Calculated properties

Formula, Space group, Method, Remark, Result
ε-FeSi, -, SevenNet-0 (machine-learned potential), -, volume of the unit cell 88.01 Å³; number of formula units Z 4; volume per atom 11.00 Å³
TlTaS3, "Pnma, #62", PBEsol, -, volume of the unit cell (20 atoms) 448.0 Å³
Mg3MoN4, "Pmn21, #31", r²SCAN, -, volume of the unit cell 204.5 Å³; number of atoms in the cell 16
Sc4O4IBr3, Cm, r2SCAN+D3(BJ)-ATM, -, volume of the unit cell 496.6 Å³; number of formula units Z 2; volume per atom 20.69 Å³
Ta2Pd, Fmmm, LDA, -, volume of the unit cell (12 atoms) 193.4 Å³; volume per atom 16.12 Å³
CoPd4Pt4, Cm, PBEsol, -, volume of the unit cell 258.6 Å³; number of atoms in the cell 18
ordered Ba0.5Ca0.5ZrO3, "Fm-3m, #225", MACE-MPA-0+D3(BJ) (machine-learned potential), -, volume of the unit cell 587.3 Å³; number of atoms in the cell 40
AgSbSe2, Fd-3m, r²SCAN, -, volume of the unit cell (64 atoms) 1529 Å³
CrPt2, Immm, r²SCAN, -, volume of the unit cell 87.90 Å³; number of atoms in the cell 6
Rb8Fe2O7, "P21/c, #14", r²SCAN, -, volume of the unit cell (Z = 2) 730.3 Å³
As2S3, "C2, #5", rev-vdW-DF2, doubtful, volume of the unit cell (10 atoms) 240.1 Å³
Na2TaNbO6, "P4/mmm, #123", LDA, -, volume of the unit cell 120.0 Å³; number of formula units Z 1
Na3Ra, "P63/mmc, #194", r²SCAN, -, volume of the unit cell (Z = 2) 393.8 Å³
Al5AsSe4, "Immm, #71", r²SCAN, -, volume of the unit cell 392.1 Å³; number of formula units Z 2
double perovskite Ca2MgWO6, -, r²SCAN, -, volume of the unit cell 231.2 Å³; number of atoms in the cell 20
Rb2NaTlI4, "P2/m, #10", LDA, -, volume of the unit cell 317.6 Å³; number of formula units Z 1
AgGaO2, I-42d, SCAN+rVV10, -, volume of the unit cell (16 atoms) 214.3 Å³
InP, -, MS2, -, volume of the unit cell 205.8 Å³; number of formula units Z 4
Ag2Pd3Zn, "P4/mmm, #123", HSE06, -, volume of the unit cell (Z = 1) 93.50 Å³
Al2NP, "P3m1, #156", PBEsol, -, volume of the unit cell (Z = 1) 59.77 Å³
ordered Mo0.75W0.25Ge2, "Immm, #71", PBEsol, -, volume of the unit cell (24 atoms) 356.5 Å³
MoPd8, "I4/mmm, #139", HSE06, -, volume of the unit cell (Z = 2) 266.2 Å³
Sr2NiOsO6, "R-3, #148", r2SCAN+U, -, "volume of the unit cell (hexagonal axes, Z = 3) 364.8 Å³; volume per atom 12.16 Å³"
YAg4In, "F-43m, #216", PET-MAD-S 1.6 (machine-learned potential), -, volume of the unit cell (24 atoms) 482.5 Å³